DFT results

crystal  symmetry  theory  result
Li₃Mn₂Al₃O₈  R3̄m  r²SCAN+U  unit cell volume (hexagonal axes, 48 atoms) 434.4 Å³
tetragonal zirconium oxide  -  PW91  volume of the conventional unit cell (6 atoms) 68.49 Å³; volume per atom 11.41 Å³
LaCu2  P6/mmm  BLYP  unit cell volume (3 atoms) 66.81 Å³
CsDyIr₄Ge₄  P4/mmm  r²SCAN  unit-cell volume 213.7 Å³; number of atoms in the cell 10
CaNiC₂  Amm2  vdW-DF-C09  volume of the conventional unit cell 98.25 Å³; number of atoms in the cell 8
Ba₄CaZr₅O₁₅  Cmmm  rigid-ion Morse (force field)  unit cell volume 731.2 Å³; number of atoms in the cell 50
NpOS  P4/nmm  r²SCAN  unit-cell volume 98.16 Å³; number of formula units Z 2
LiLuH₄  I4₁/a  PET-MAD-S 1.6 (machine-learned potential)  unit cell volume 238.4 Å³; number of atoms in the cell 24
AuBiO₂  P2₁/m  SevenNet-0 (machine-learned potential)  cell volume V 143.4 Å³; number of formula units Z 2
MoB-type tungsten monoboride  -  GGA-PBEsol  volume of the unit cell (16 atoms) 164.5 Å³; volume per atom 10.28 Å³
eitelite Na₂Mg(CO₃)₂  -  r²SCAN+rVV10  cell volume (hexagonal axes) 336.9 Å³; number of atoms in the cell 33; volume per atom 10.21 Å³
rutile rhodium(IV) oxide  -  PET-MAD-S 1.6 (machine-learned potential)  conventional cell volume (6 atoms) 62.29 Å³
Ti₅Nb₂Mo₂  C2/m  r²SCAN  cell volume V (18 atoms) 302.8 Å³
Fr₂Na₃BrCl₄  Cm  GGA-PBEsol  conventional cell volume (20 atoms) 624.3 Å³
InGaPSb  Cm  PET-OMAD-S (machine-learned potential)  cell volume V 642.5 Å³; number of formula units Z 6
NaCl-type thorium monophosphide  -  r²SCAN+rVV10  conventional cell volume (Z = 4) 200.5 Å³; volume per atom 25.06 Å³
Bi₂Ti₂PoS₄  P6̄m2  r²SCAN+D4  unit cell volume (Z = 1) 219.4 Å³
HfGe24Si11O72  P222  r²SCAN  unit cell volume 1642 Å³; number of atoms in the cell 108; volume per atom 15.20 Å³
KAg₃ClF₅  Pm  r²SCAN  unit cell volume (10 atoms) 178.4 Å³; volume per atom 17.84 Å³
W₇Ti  P4̄m2  GGA-PBEsol  unit-cell volume 127.0 Å³; number of atoms in the cell 8; volume per atom 15.88 Å³
Cs₂AuInH₆  Cm  r²SCAN  unit cell volume 439.8 Å³; number of atoms in the cell 20; volume per atom 21.99 Å³
Cr₂Rh₅Ge  Pbam  r²SCAN  unit cell volume 218.2 Å³; number of formula units Z 2
TaRuCoGa  P-43m  GGA-PBEsol  unit cell volume (16 atoms) 217.0 Å³
LuYSc₂O₆  Pmn2₁  r²SCAN  unit cell volume (Z = 2) 241.4 Å³; volume per atom 12.07 Å³